Simulation summary

We ran PBEsol on Ca2Zn2SO3 [Pmm2] (remark: doubtful: the cell and its end members may not have kept one structure) and found that its energy of mixing from CaZnO2 and CaZnS2 in the Pmmn structure is 161.3 meV/atom.